Computed values

r2SCAN+rVV10 run on N2H3I3 in P21/m finished: formation energy per atom = 0.10 eV per atom [experiment: N2H3I3 (Pnma): formation enthalpy 146 kJ/mol (298 K)]
r2SCAN run on KV5Se8 in C2/m finished: formation energy per atom = -1.07 eV per atom
r2SCAN+rVV10 run on C6H15NO4 in C2 finished: formation energy per atom = -0.41 eV per atom
r2SCAN run on Fe-Pd-Cu compound Fe3Pd4Cu in P4/mmm finished: formation energy per atom = -0.12 eV per atom